First-principles data

- tetragonal Co2 Nb2 Rh1(100) slab [No. 127], 13.5 Å film: rev-vdW-DF2 work function 4.33 eV
- Y5Ir3 [P63/mcm], (10-10) surface, ending in Y over Y and Ir: r2SCAN work function 3.26 eV
- Al2 Cr1, (001) slab, about 12 Å thick, with In for the outermost Al: r2SCAN (remark: doubtful) work function 4.31 eV
- orthorhombic B2 Ni1 Ta1(100) slab [No. 62], 2 Ni termination above Ta: r2SCAN work function 4.55 eV
- rhombohedral Ru4 Si1 V3(11-20) slab [No. 166]: r2SCAN work function 4.64 eV
- B2 PdAl(111) slab [No. 221], Al termination above Pd: r2SCAN work function 4.49 eV
- V3Si2 [P4/mbm], (100) surface, 9.5 Å film: r2SCAN work function 4.51 eV
- LaRu2GeP [I4mm], (001) surface, ending in half a plane of La over P: r2SCAN work function 1.65 eV
- tetragonal In1 Mg1 Pt2(100) slab [No. 139], 4.2 Å film: PBEsol work function 4.08 eV
- C36 HfZn2(11-20) slab: r2SCAN work function 4.36 eV
- monoclinic Ca1 Cr1 O1 Te2(001) slab [No. 12], Te termination above Cr: r2SCAN work function 5.20 eV
- Zr3P [I-4], (001) surface: r2SCAN work function 3.67 eV
- hexagonal Ga4 Li1 Y1(10-10) slab [No. 187], 2 Ga termination above 2 Ga: r2SCAN work function 4.31 eV
- tetragonal O2 Pb1 Zr2(102) slab [No. 139]: r2SCAN work function 3.55 eV
- rhombohedral O1 Zr3(11-26) slab [No. 167]: r2SCAN work function 3.24 eV
- tetragonal Al8 Mn4 Y1(101) slab [No. 139], Al termination above Al and Mn2Al2: r2SCAN work function 4.42 eV